First-principles data

| Crystal | Symmetry | Method | Remark | Energy relative to the I-4m2 phase [meV atom⁻¹] |
|---|---|---|---|---|
| Ir2NiPt | Pmm2 | optB88-vdW | doubtful: it includes the strain energy of another functional's geometry | -2.85 |